Within optB88-vdW, half-Heusler niobium iron antimonide is found to have an elastic stiffness coefficient c33 of 309 GPa, an elastic stiffness coefficient c44 of 63.0 GPa and an elastic stiffness coefficient c66 of 63.0 GPa.
Within DFT-r2SCAN, CoCu2In3 (P-3m1) is found to have an elastic stiffness coefficient c33 of 174.8 GPa, an elastic stiffness coefficient c44 of 28.61 GPa, a ν_VRH of 0.366, a longitudinal wave velocity of the polycrystalline aggregate of 4.158 km s⁻¹, a transverse acoustic velocity vT in polycrystalline form of 1.910 km s⁻¹ and a Debye temperature from elastic constants of 254.9 K.
BaRu2AsP (I4mm) was studied in DFT-r2SCAN, where its elastic stiffness coefficient c33 equals 99.23 GPa, its elastic stiffness coefficient c44 equals 32.89 GPa, its ν_VRH equals 0.279, its longitudinal wave velocity of the polycrystalline aggregate equals 4.640 km s⁻¹, its transverse acoustic velocity vT in polycrystalline form equals 2.570 km s⁻¹ and its Debye temperature from elastic constants equals 310.5 K.
Within rev-vdW-DF2, Hf3TiS8 (R-3m) is found to have an elastic stiffness coefficient c33 of 36.70 GPa, an elastic stiffness coefficient c44 of 3.78 GPa and a ν_VRH of 0.281.
sinoite (disilicon dinitride oxide) was studied in rVV10, where its elastic stiffness coefficient c33 equals 319 GPa, its elastic stiffness coefficient c44 equals 134 GPa and its elastic stiffness coefficient c66 equals 70.9 GPa.
chalcopyrite zinc silicon diphosphide was studied in AM05, where its elastic stiffness coefficient c33 equals 141 GPa, its elastic stiffness coefficient c44 equals 72.3 GPa and its elastic stiffness coefficient c66 equals 70.7 GPa.
ZnNi2Cu3 (P6/mmm) was studied in DFT-PBEsol, where its elastic stiffness coefficient c33 equals 304.0 GPa, its elastic stiffness coefficient c44 equals 54.10 GPa, its ν_VRH equals 0.313, its longitudinal wave velocity of the polycrystalline aggregate equals 5.368 km s⁻¹, its transverse acoustic velocity vT in polycrystalline form equals 2.799 km s⁻¹ and its Debye temperature from elastic constants equals 402.6 K.
Within DFT-PBEsol, In2BPSb2 (I-4m2) is found to have an elastic stiffness coefficient c33 of 105.8 GPa, an elastic stiffness coefficient c44 of 39.24 GPa, a ν_VRH of 0.303, a HV (empirical estimate) of 4.340 GPa, a longitudinal wave velocity of the polycrystalline aggregate of 4.266 km s⁻¹ and a transverse acoustic velocity vT in polycrystalline form of 2.267 km s⁻¹.
Within r2SCAN0, bcc elemental barium is found to have an elastic stiffness coefficient c33 of 12.0 GPa, an elastic stiffness coefficient c44 of 9.8 GPa and an elastic stiffness coefficient c66 of 9.8 GPa. Experimentally, Ba (Im-3m) has a C44 of 9.5 GPa (single crystal).